Computed values

We ran r2SCAN meta-GGA on AuRuSc2 (#123) and found that its mean Sc Bader volume is 10.4 Å3, its mean Ru Bader volume is 24.4 Å3 and its mean Au Bader volume is 25.6 Å3.

When C14H16N2S4 (#15) is calculated with r2SCAN+rVV10, the E above hull is 184 meV per atom, the atomization energy per atom is 4.65 eV atom⁻¹ and the volumetric mass density is 1.54 g/cm³.

We ran r2SCAN meta-GGA on Co4NiPt (#47) and found that its volume per atom is 12 Å3/atom.

We ran DFT-LDA on Co3V2Zr (#123) and found that its calculated bandgap is 0.0 eV.

When BaGe2MgZn2 (#164) is calculated with r2SCAN meta-GGA, the modulus of rigidity (G) is 27.8 GPa, the Young's modulus is 71.5 GPa, the ν is 0.29, the volumetric mass density is 5.52 g/cm³, the inverse volume compressibility is 53.7 GPa and the universal anisotropic index is 3.0.

We ran r2SCAN meta-GGA on Ge2Pt3Sc2 (#55) and found that its Sc 3d PDOS at E_F (states/eV/Sc atom) is 0.31, its Pt 5d PDOS at E_F (states/eV/Pt atom) is 0.14, its Ge 4s PDOS at E_F (states/eV/Ge atom) is 0.013 and its Ge 4p PDOS at E_F (states/eV/Ge atom) is 0.18.

When Ba3Ta on SiO2 is calculated with r2SCAN with HSE06 band edges (remark: a learned potential made the glass; doubtful), the E_F − E_v at the interface is 6.459 eV.

When Eu3H3O8V (#11) is calculated with r2SCAN meta-GGA, the Eu 5d PDOS at E_F (states/eV/Eu atom) is 0.041, the Eu 4f PDOS at E_F (states/eV/Eu atom) is 4.27, the V 3d PDOS at E_F (states/eV/V atom) is 0.063, the O 2p PDOS at E_F (states/eV/O atom) is 0.078 and the H 1s PDOS at E_F (states/eV/H atom) is 0.002.

When a film of tetragonal NbAs(001) on cubic YB12(100) is calculated with r2SCAN+rVV10, the minimum atom–atom distance between film and substrate is 2.15 Å and the contact potential difference (CPD) is -0.78 eV.

When ordered La3SiTe1.5S0.5 (#12) is calculated with r2SCAN+rVV10, the EFG tensor eigenvalue V_zz for Si is 0.29 ×10²¹ V/m², the η of the EFG at Si is 0.71, the EFG tensor eigenvalue V_zz for S is -0.86 ×10²¹ V/m², the η of the EFG at S is 0.26, the S quadrupolar coupling constant C_Q (absolute value) is 1.44 MHz and the frequency of the uppermost S NQR line is 0.730 MHz.

We ran PBEsol+DMFT at 600 K on BiMn2O6Sr (#107) and found that its percentage of magnetic-ion-derived states at the poorer edge of the DMFT gap E_g, reported as 0 if E_g is zero or set by a wide band is 0.00 %.

We ran r2SCAN meta-GGA on P3Pt4Y2 (#119) and found that its shortest Pt–P bond length is 2.29 Å and its shortest Y–P bond length is 3.07 Å.

We ran r2SCAN+U on K3PuV2O8 (C2/m) and found that its E_form is -2.7 eV atom⁻¹.

We ran r2SCAN+rVV10 on C18H22Cl4N6O4Pt (#2) and found that its electron mass 10° off the [1−11] direction is 9.2 m_e and its effective electron mass along a direction 23° from [010] is 20 m_e.

When CaK5P4Ta (#9) is calculated with r2SCAN+rVV10 shifted to the HSE06 gap, the RI (long-wavelength limit) is 2.37, the high-frequency dielectric constant is 5.63, the refractive index at a wavelength of 589 nm is 2.78, the long-wavelength birefringence is 0.064, the birefringence at 589 nm is 0.110 and the energy at which direct absorption first reaches 1 per micrometre is 2.22 eV.

When Sn4Ti7 (#166) is calculated with r2SCAN meta-GGA, the bulk elastic modulus is 104 GPa.

We ran HSE06 hybrid DFT on Ti3Se4 (C2/m) and found that its largest absolute integrated magnetization in any Ti atomic sphere is 1.23 μB.

We ran DFT (PBEsol) on FrPdSe2 (#63) and found that its minimum optical phonon frequency ω_min at the Γ point (imaginary modes negative) is 10.30 1/cm.

We ran r2SCAN+rVV10 on the (100) facet of CoCuTi6 (#139) (10.5 Å slab) and found that its vacuum work function is 4.0 eV.

When S3V (#11) (300 K) is calculated with r2SCAN+rVV10, the lattice contribution to the thermal conductivity is 8.0 W m-1 K-1, the lattice thermal conductivity without isotope scattering is 8.1 W m-1 K-1, the lattice thermal conductivity of a polycrystal with 100 nm grains is 5.6 W m-1 K-1, the lattice component of thermal diffusivity is 4.0 mm²/s, the C_V is 2.00 MJ/(m³ K) and the specific-heat-weighted anharmonic phonon linewidth in percent of frequency is 1.9.

When hexagonal WSe2(0001) on a trigonal SnSe2(0001) substrate is calculated with HSE06 hybrid DFT (remark: this method missed its lab check), the valence band offset of WSe2 with respect to SnSe2 is 1.15 eV and the conduction band offset of WSe2 with respect to SnSe2 is 1.29 eV.

We ran r2SCAN and HSE06 on Gd2Ge2O7 (P41212) and found that its max. longitudinal piezo coefficient e is 0.00 C m⁻², its effective d_33 along the optimum direction is 0.0 pC/N, its maximum shear piezoelectric coefficient d is 1.9 pC/N, its hydrostatic charge coefficient d_h (absolute value) is 0.0 pC/N, its largest longitudinal piezoelectric voltage constant is 0.0 mV m/N and its maximum thickness-mode electromechanical coupling coefficient k_t² is 0.0 %.

We ran r2SCAN+rVV10 on a film of cubic Co2MnAl(100) on rhombohedral Ca2PI(10-14) (remark: this method failed a lab check: work of separation) and found that its work of separation (WoS) is 1.30 J m⁻².

We ran MS2 on half-Heusler CoSbTi (#216) and found that its volume per atom is 17 Å3/atom.